Formula, Space group, observed, Method, Mean linear thermal expansion coefficient at 300 K [10⁻⁶/K], Mean Grüneisen parameter at 300 K, Heat capacity at constant pressure at 300 K [J/(mol K)], Entropy at 298.15 K [J/(mol K)]
MgTe, No. 216, MgTe (phase not stated): standard entropy 74.48 J/(mol K) (298.15 K), r2SCAN, 5.700, 0.562, 47.02, 75.24